1. In5ZnLa(100) slab in P4/mmm, no. 123, LaZnIn2 termination above 3 In and, on the other side, 3 In termination above LaZnIn2: DFT-r2SCAN average surface energy of the two slab faces 0.62 J/m2, azimuthally averaged mean surface stress (tensile > 0) 1.8 N/m
2. Al16Pt7Zr6(111) slab in Fm-3m, no. 225, 3 Zr termination above 3 Al and, on the other side, 3 Al termination above Pt4Al2: DFT-r2SCAN average surface energy of the two slab faces 1.71 J/m2, azimuthally averaged mean surface stress (tensile > 0) 2.4 N/m
3. C12H12CdN12(001) slab in P-1, no. 2, N termination above C (out of CH) and C and, on the other side, H (out of CH) termination above N, C, H, C, NH, H, C, NH, C, H, H, C, NH, C, H, NH, C, H, C, N, N, CH and C: r2SCAN+rVV10 average surface energy of the two slab faces 0.25 J/m2, height of occupied surface states above the valence-band maximum (VBM) 0.32 eV, azimuthally averaged mean surface stress (tensile > 0) 0.1 N/m
4. Ba2Mn2OSe2F2 in I4/mmm, (101) surface, ending in half a plane of Se over Mn and, on the other side, ending in half a plane of Se over F: DFT-r2SCAN average surface energy of the two slab faces 0.66 J/m2, height of occupied surface states above the valence-band maximum (VBM) 0.12 eV, azimuthally averaged mean surface stress (tensile > 0) 0.1 N/m
5. Al3Ni4Ge(01-12) slab in R3, no. 146, Al termination above NiAl and, on the other side, Ge termination above NiAl: DFT-r2SCAN average surface energy of the two slab faces 1.94 J/m2, azimuthally averaged mean surface stress (tensile > 0) 2.8 N/m
6. SrZn2Sn2 in P21/m, (001) surface, ending in half a plane of Sr over Sn and, on the other side, ending in half a plane of Sr over Zn: DFT-r2SCAN average surface energy of the two slab faces 0.95 J/m2, azimuthally averaged mean surface stress (tensile > 0) 0.6 N/m
7. La3Ba2Si7(0001) slab in P-62m, no. 189, La3Si3 termination above Ba2Si4 and, on the other side, Ba2Si4 termination above La3Si3: DFT-r2SCAN average surface energy of the two slab faces 0.71 J/m2, azimuthally averaged mean surface stress (tensile > 0) 1.5 N/m
8. SnAuAs(110) slab in C2, no. 5, As termination above Au and, on the other side, Sn termination above Au: r2SCAN+rVV10 average surface energy of the two slab faces 0.88 J/m2, azimuthally averaged mean surface stress (tensile > 0) 0.2 N/m